Computed values

Formula & Space group & Functional & Remark & Result \\
\hline
Ca(SCN)$_2$ & No. 71 & r2SCAN+rVV10 & - & cell volume (14 atoms) 258.7 Å³ \\
SrLaAg2P2 & P-3m1 & rSCAN & - & volume of the conventional unit cell 137.9 Å³; number of atoms in the cell 6 \\
InGa$_3$As$_4$ & No. 25 & vdW-DF3-opt2 & - & cell volume 194.2 Å³; number of formula units Z 1 \\
Zn2OSe & I-42d & hybrid DFT (HSE06) & - & cell volume (16 atoms) 266.2 Å³; volume per atom 16.64 Å³ \\
Ge$_4$Sb$_2$Se$_7$ & No. 166 & r2SCAN+rVV10 & - & volume of the conventional unit cell (hexagonal axes, Z = 3) 934.7 Å³ \\
SrZn$_3$Ga & No. 107 & DFT (r2SCAN) & - & volume of the unit cell 200.7 Å³; number of atoms in the cell 10 \\
Y$_4$PdAu$_3$ & No. 25 & DFT (r2SCAN) & - & unit-cell volume 187.7 Å³; number of atoms in the cell 8 \\
BaPtZn$_2$Si & No. 107 & PET-OMat-S (machine-learned potential) & - & cell volume 212.3 Å³; number of formula units Z 2; volume per atom 21.23 Å³ \\
Sr$_4$As$_2$HBr & No. 166 & DFT-PBEsol & - & conventional cell volume (hexagonal axes, 24 atoms) 695.6 Å³ \\
Rb2GeCl5Br & I4mm & DFT (r2SCAN) & - & volume of the conventional unit cell 514.6 Å³; number of formula units Z 2 \\
Sc3Co2Pd & P4/mmm & DFT (r2SCAN) & - & volume of the conventional unit cell 98.01 Å³; number of atoms in the cell 6 \\
EuNi$_2$PbSn$_3$ & No. 62 & PBE+U & - & unit-cell volume 619.4 Å³; number of atoms in the cell 28; volume per atom 22.12 Å³ \\
Li$_8$MgNi & No. 99 & DFT (r2SCAN) & - & conventional cell volume 569.1 Å³; number of formula units Z 3 \\
Nb$_3$TiC$_4$ & No. 65 & vdW-DF3-opt1 & - & volume of the conventional unit cell (16 atoms) 173.6 Å³ \\
Ti2Rh & I4/mmm & DFT-PBEsol & - & volume of the unit cell 89.11 Å³; number of atoms in the cell 6 \\
pyrite-type RhSe$_2$ & - & HSE06+D3 & - & cell volume V (Z = 4) 209.0 Å³; volume per atom 17.42 Å³ \\
KMgBi & No. 129 & PBEsol0 & - & cell volume V (6 atoms) 196.0 Å³ \\
RbIn$_2$Sn$_2$Cl$_7$ & No. 44 & r2SCAN+rVV10 & - & volume of the conventional unit cell 781.4 Å³; number of formula units Z 2 \\
scheelite SrWO4 & I41/a & DFT-PBEsol & - & unit cell volume 347.7 Å³; number of atoms in the cell 24 \\
HfWO$_5$ & No. 31 & DFT (LDA) & - & unit cell volume (14 atoms) 193.7 Å³ \\
Lu$_4$C$_2$PI & No. 187 & r2SCAN+rVV10 & - & cell volume V 155.8 Å³; number of formula units Z 1 \\
Ba$_3$Ni$_2$Ge$_2$H$_3$F & No. 44 & DFT (r2SCAN) & - & unit cell volume (Z = 2) 444.2 Å³; volume per atom 20.19 Å³ \\
Cs$_2$P$_2$SO$_5$ & No. 44 & DFT (LDA) & - & unit cell volume (Z = 2) 425.7 Å³ \\
Mn$_2$Ni$_3$Cu$_3$ & No. 155 & DFT (r2SCAN) & - & conventional cell volume (hexagonal axes, 24 atoms) 288.5 Å³ \\
Ba$_2$LuTaO$_6$ & No. 225 & PET-OMAD-S+D3(BJ) (machine-learned potential) & - & cell volume 569.6 Å³; number of formula units Z 4 \\
Tl$_4$PbI$_6$ & No. 55 & DFT-PBEsol & - & unit cell volume 830.5 Å³; number of atoms in the cell 22 \\
Sr$_2$SOCl$_2$ & No. 5 & r2SCAN+D3(BJ) & - & volume of the conventional unit cell (Z = 2) 292.7 Å³; volume per atom 24.39 Å³ \\
Li$_4$(SO$_4$)S & No. 111 & DFT (LDA) & - & unit cell volume 121.6 Å³; number of formula units Z 1 \\
CsNaPtC$_2$ & No. 156 & DFT (r2SCAN) & - & unit cell volume (Z = 1) 127.6 Å³ \\
Cs$_3$CdH$_5$ & No. 140 & DFT (r2SCAN) & - & unit cell volume (36 atoms) 891.2 Å³; volume per atom 24.76 Å³ \\
CdSn$_4$S$_5$ & No. 79 & DFT (r2SCAN) & - & volume of the unit cell (Z = 2) 497.9 Å³ \\
Ag$_2$PdSnF$_8$ & No. 2 & SevenNet-0 (machine-learned potential) & doubtful: it relaxed to a cell whose proportions differ from the given one's by over 8% & unit cell volume (Z = 1) 201.9 Å³ \\